Calculated properties

[the RPA on parting layers (on PBEsol's orbitals, with r²SCAN+rVV10's spacing and relaxation)] monoclinic VSbO4 (vanadium antimonate) in C2/c, #15: E_exf (RPA) = 30.1 meV/Å^2